We ran r2SCAN+rVV10 on SrTiO3(100)/Sr2TiO4(001) and found that its work of separation is 2.98 J/m², its shortest distance across is 1.95 Å and its interface dipole is 2.60 eV.